Compound	Symmetry	Case	Theory	Remark	Result	lab value
rhombohedral strontium cobalt fluoride (SrCoF6)	#166	-	PET-OMat-S (machine-learned potential)	-	lowest optical phonon at the zone centre (negative if imaginary) -65.39 cm⁻¹	-
LaMg2NbN4	Pmn21	-	r²SCAN	-	isochoric specific heat at 298 K 0.447 J/(g K)	-
SrPt6Ga4	P-6m2	-	r²SCAN	-	absorption of a small sphere in water (400 to 700 nm) 16 μm²/μm³; absorption of a small sphere in water (700 to 1350 nm) 5.4 μm²/μm³	-
orthorhombic Ca-Pd-Cu compound Ca4Pd3Cu	#25	F interstitial (F_{i})	r²SCAN	-	binding energy of one added F atom 5.00 eV; volume that one added F atom takes up 5.5 Å³; change of the cell's net moment with one F atom added 0.00 μB	-
tetragonal La-Sc-Zn compound LaSc5Zn4	#123	-	r²SCAN	-	colour CIELAB (L*) 79; colour CIELAB (a*) 0.00; colour CIELAB (b*) 3; colour CIELAB (C*) 3	-
orthorhombic thallium strontium chloride (TlSrCl3)	#63	-	r²SCAN+rVV10	-	electron mass (along b) 0.54 m_e; electron mass (along a) 0.56 m_e; electron mass (along c) 0.62 m_e	-
orthorhombic CaZr2TeO8	#65	Zr antisite on the Te site (Zr_{Te}), in the growth that favours it most	r²SCAN with HSE06 band edges	further charges may be stable	formation energy with Fermi level at valence band top (charge -1) 4.75 eV; formation energy with Fermi level at valence band top (charge -2) 5.87 eV	-
CaGa2Al2	I4/mmm	(101) surface, ending in half a plane of Ca over Al	r²SCAN	-	tensile surface stress averaged over directions 0.6 N/m	-
Ni2CuAl3	Cmmm	at 20 GPa	PET-OMat-S (machine-learned potential)	without LO-TO splitting	highest zone-center phonon 402 cm⁻¹	-
tetragonal lithium copper gallium selenide (LiCuGa2Se4)	#121	-	HSE	without LO-TO splitting	highest zone-center phonon 373 cm⁻¹	-
tetragonal barium cobalt nickel arsenide (BaCoNiAs2)	#119	-	r²SCAN	-	electrons per atom (filled shells, As 4s) 1.7; band centre from the Fermi level (filled shells, As 4s) -11.59 eV; electrons per atom (filled shells, As 4p) 4.2; band centre from the Fermi level (filled shells, As 4p) -3.74 eV	-
SrCa2PuSe4	P2/m	-	r²SCAN+rVV10	-	sizes of spin moments (with spin-orbit coupling, Pu) 5.09 μB; net spin moment (with spin-orbit coupling) 5.80 μB per formula unit	-
MgMn3Cl8	R-3m	-	r²SCAN+U+rVV10	-	magnetic moment 0.00 μB per atom	-
rhombohedral cadmium chromium fluoride (CdCrF6)	#148	-	r²SCAN+U	-	energy above hull 0.0 meV/atom; density 4.34 g/cm³	-
rhombohedral Cu3AsSe3S	#160	at 1 GPa	r²SCAN	-	lattice constant a 7.745 Å; lattice constant c 9.388 Å; density 5.461 g/cm³; mean distance to the nearest neighbour 2.307 Å; shortest distance from Cu to its first shell of neighbours 2.242 Å; longest distance from Cu to its first shell of neighbours 2.381 Å	-
orthorhombic Sr-Al-Sn compound Sr3Al2Sn2	#71	(101) surface, terminated by half a plane of Sr over Sn	r²SCAN	-	work function 3.29 eV	-
bulk 2H-molybdenum disulphide	#194	N_{i} diffusion, neutral charge state, unpaired electrons: 1	HSE	-	migration barrier (within the (0 0 1) plane) 2.30 eV	-
tetragonal Sc-Pd-Au compound ScPd4Au4	#139	-	r²SCAN	-	shear modulus 47 GPa; Young's modulus 129 GPa	-
rhombohedral CaSb2HfO6	#146	-	MACE-MPA-0 (machine-learned potential)	-	formation energy -2.46 eV per atom	-
CsNbN2	Fd-3m	-	r²SCAN	-	electron effective mass 0.43 electron masses	-
monoclinic LiSbO2	#11	-	rev-vdW-DF2	-	transverse speed of sound in a polycrystal 1.787 km/s; elastic Debye temperature 242.3 K	-
angelellite (Fe4O3(AsO4)2)	-	-	r²SCAN+U	-	shear modulus 65.8 GPa; Young's modulus 169 GPa; Poisson ratio 0.29; density 4.77 g/cm³; hydrostatic bulk modulus 128 GPa; universal anisotropy index 0.33	density = 4.95 g/cm³ (angelellite, measured specific gravity, natural mineral with some Sb)
orthorhombic scandium zirconium nitride (Sc3ZrN4)	#65	-	r²SCAN	-	permittivity at 633 nm (ε1) 1.5; permittivity at 633 nm (ε2) 0.40	-
monoclinic calcium iron chromium oxide (Ca4Fe3CrO10)	#14	-	r²SCAN+U	-	volume 12.3 Å³ per atom	-